DFT results

Calculations on monoclinic Cu$_{2}$SnO$_{5}$ (P2$_{1}$/c, #14) with r²SCAN+rVV10 yield a volume of the unit cell (64 atoms) of 657.9 Å³ and a volume per atom of 10.28 Å³.

With LDA, we obtain for monoclinic Ca$_{2}$InSbO$_{6}$ (C2/m, #12) a volume of the conventional unit cell (Z = 2) of 249.9 Å³.

Calculations on hexagonal PdAg$_{3}$ (P6$_{3}$/mmc, #194) with LDA yield a volume of the conventional unit cell (8 atoms) of 124.3 Å³.

Calculations on VRhZn (P4/nmm) with r²SCAN+D3(BJ)-ATM yield a unit cell volume of 79.66 Å³ and a number of atoms in the cell of 6.

With vdW-DF3-opt2, we obtain for tetragonal BeHgS$_{2}$ (P-4m2, #115) a volume of the conventional unit cell (Z = 1) of 77.88 Å³.

Calculations on tetragonal Ti$_{9}$Mn$_{2}$Ru$_{18}$B$_{8}$ (P4/mbm, #127) with r²SCAN yield a volume of the unit cell of 916.9 Å³ and a number of formula units Z of 2.

With LDA, we obtain for trigonal ScGe$_{2}$SbSe$_{5}$ (P3m1, #156) a unit-cell volume (9 atoms) of 203.1 Å³.

Calculations on trigonal SrRhPdO$_{6}$ (P312, #149) with r²SCAN yield a unit-cell volume (9 atoms) of 124.8 Å³.

Calculations on trigonal LaPdCrO$_{6}$ (P-31c, #163) with r²SCAN yield a unit-cell volume (Z = 2) of 230.2 Å³.

With r²SCAN, we obtain for tetragonal NaZrPd$_{6}$ (I4/mmm, #139) a unit cell volume of 507.8 Å³ and a number of atoms in the cell of 32.

Calculations on orthorhombic ZrNb$_{6}$Zn (Pmmm, #47) with r²SCAN yield a unit cell volume (8 atoms) of 145.1 Å³ and a volume per atom of 18.14 Å³.

With WC, we obtain for hexagonal InSn (P6$_{3}$/mmc, #194) a volume of the conventional unit cell of 114.8 Å³ and a number of atoms in the cell of 4.

With HSEsol, we obtain for orthorhombic silver orthovanadate (Ag$_{3}$VO$_{4}$) (P2$_{1}$2$_{1}$2$_{1}$, #19) a cell volume V of 458.6 Å³ and a number of formula units Z of 4.

With r²SCAN+rVV10, we obtain for Ce2N2Te (P-3m1) a unit cell volume (Z = 1) of 100.7 Å³.

Calculations on orthorhombic W$_{2}$MoGe$_{6}$ (C222, #21) with PET-MAD-S 1.6 (machine-learned potential) yield a cell volume of 268.5 Å³ and a number of formula units Z of 2.

Calculations on hexagonal Er$_{2}$Mn$_{12}$P$_{7}$ (P-6, #174) with PBE yield a cell volume V of 266.5 Å³ and a number of formula units Z of 1.